Calculated properties

Within r²SCAN+rVV10, RuC2O2I2 (space group C2/c) is found to have a total magnetic moment of 0.00 μB per formula unit. Within optB86b-vdW, Na4Bi2Te (space group I4/mmm) is found to have a total magnetic moment of 0.00 μB per formula unit. Within v2-sregTM, NbV2S6 (space group R-3) (remark: another spin order may be lower) is found to have a total magnetic moment of 2.36 μB per formula unit. Within r2SCAN, MgTaPt6 (space group P4/mmm) is found to have a total magnetic moment of 0.00 μB per formula unit. V4KO10 (space group Cmcm) was studied in r²SCAN+D3 (remark: in its own antiferromagnetic order), where its total magnetic moment equals 0.00 μB per formula unit. Within r2SCAN, Al3ZrY5Si6 (space group Cmmm) is found to have a total magnetic moment of 0.00 μB per formula unit. Within r2SCAN, LaSrNaBr6 (space group P-31c) is found to have a total magnetic moment of 0.00 μB per formula unit. Ti12ZrHf3Ba16O48 (space group I4mm) was studied in HSE06, where its total magnetic moment equals 0.00 μB per formula unit. Ni4CuSe5 (space group Pmmn) was studied in r²SCAN+rVV10, where its total magnetic moment equals 0.00 μB per formula unit. WYN2 (space group P-1) was studied in r2SCAN, where its total magnetic moment equals 0.00 μB per formula unit. Within r2SCAN, Sn2InNa6 (space group R-3m) is found to have a total magnetic moment of 0.00 μB per formula unit. Ge11Ir5O32 (space group Pmm2) was studied in r2SCAN, where its total magnetic moment equals 0.24 μB per formula unit. Within r2SCAN, pyrochlore Ru2Dy2O7 (remark: 4f moments left out; the magnetic order is undecided) is found to have a total magnetic moment of 0.00 μB per formula unit. AlGaAu (space group R-3m) was studied in r2SCAN, where its total magnetic moment equals 0.00 μB per formula unit. HgNbO3 (space group P41212) was studied in r2SCAN, where its total magnetic moment equals 0.00 μB per formula unit. Within r2SCAN, wurtzite-stannite CdCu2GeS4 is found to have a total magnetic moment of 0.00 μB per formula unit.